At the r²SCAN level, ZrFeNiAl (F-43m) shows a wavelength of the reflectance dip of 490 nm and a R at the reflectance dip of 43 %.
According to r²SCAN, V₂WMoC₃ (Cm) has an elastic stiffness constant C46 of 2.1 GPa.